Computed values

Within r2SCAN+U shifted to the HSE06 gap, Mn6O11F (Cm) is found to have a theoretical absorption threshold measured from the band-gap energy of 0.28 eV, a direct-transition absorption onset at α = 10 × 10⁴ cm⁻¹ of 1.70 eV, an α at 589 nm (direct transitions only) of 13 per μm and a maximum theoretical PV efficiency for a 0.5-micrometer-thick absorber (direct absorption only) of 24.0 %. VW3N4 (#38) was studied in GGA-PBEsol, where its softest optical mode frequency at q = 0 (negative if unstable) equals 140.9 cm⁻¹, its λep equals 0.752 and its mean free path le of conduction electrons at 300 K equals 4.122 nm. LuMn2Sn2 (#139) was studied in PET-OMat-S (machine-learned potential) (remark: not the ground state), where its B0 equals 62 GPa. Within r2SCAN shifted to the HSE06 gap, RuMo2Se4 (#1) is found to have a long-wavelength refractive index of 3.95, an electronic contribution to the dielectric constant of 15.6, an index of refraction at 589 nm of 3.79, a long-wavelength birefringence of 0.274, a double refraction for 589 nm light of 0.227 and a direct-transition absorption onset at α = 1 × 10⁴ cm⁻¹ of 1.11 eV. Rb4Ca3F10 (#139) was studied in r²SCAN, where its energy above the hull (EAH) equals 3 meV/atom, its cohesive energy Ec equals 4.68 eV atom⁻¹ and its volumetric mass density equals 3.46 g cm⁻³. A Ti-site vacancy in Ti3W(PO4)6 (#146) (lattice site 3a (0 0 0.22), growth environment most favourable for its incorporation) was studied in r2SCAN with HSE06 band edges (remark: further charges may be stable), where its defect formation energy ΔHD,q (q = -2, EF = EV) equals 13.26 eV, its defect formation energy ΔHD,q (q = -3, EF = EV) equals 15.28 eV and its defect formation energy ΔHD,q (q = -4, EF = EV) equals 17.76 eV. The (021) surface of Sc2Zn3 (Cmcm) (ending in Zn over Sc) was studied in r²SCAN, where its mean tensile surface stress (τ11 + τ22)/2 equals 0.9 N/m. Within r2SCAN+rVV10, Y5AlBi2 (#62) is found to have a volume of 28.7 A^3/atom. SrGa2I6 (R3) was studied in r2SCAN+rVV10, where its mean Sr Bader volume equals 21.1 Å3, its mean Ga Bader volume equals 17.6 Å3 and its mean I Bader volume equals 52.1 Å3. Within r2SCAN+rVV10, R-3 CaSnF6(01-12) on Pca21 ZrO2(210) is found to have an ideal work of separation (W_sep) of 0.999 J m-2, a shortest interfacial contact distance of 2.14 Å and an interface dipole of 0.0540 eV. AgMg2AlS4 (I-42m) was studied in HSE06, where its theoretical minimum direct band gap equals 3.73 eV and its theoretical electronic band gap Eg with SOC included equals 3.52 eV. BaW2O6 (#12) was studied in Boltzmann equation in r2SCAN, where its off-diagonal fraction κOD/κL at 300 K (BTE, r2SCAN) equals 3.00 %, its κL,max/κL,min at 300 K (r2SCAN, BTE) equals 2.36, its smallest principal value of the lattice thermal conductivity tensor at 300 K from the Boltzmann transport equation with r²SCAN equals 2.81 W m-1 K-1, its mean phonon Γ/ω at 300 K (r2SCAN BTE) equals 1.80 % and its r²SCAN-calculated mean κph at 300 K equals 5.11 W m-1 K-1. BaSrGa4O8 (#44) (for T = 600 K) was studied in r²SCAN, where its median phonon MFP for thermal transport equals 9.8 nm, its median group velocity vg of the heat carriers equals 2.5 km s⁻¹ and its median τ of heat-carrying phonons equals 3.5 ps. Within r²SCAN, Mg5Au6Sn (#65) is found to have a DOS(EF) (with SOC) of 0.27 per eV per atom. Within HSE06, Cd3Tl2Sb3 (#12) is found to have a theoretical band gap of 0.40 eV. As measured, Mg (hcp, P63/mmc) has a bulk modulus of 35.6 GPa (298 K, annealed). elemental magnesium (#166) was studied in r²SCAN, where its B0 equals 39 GPa.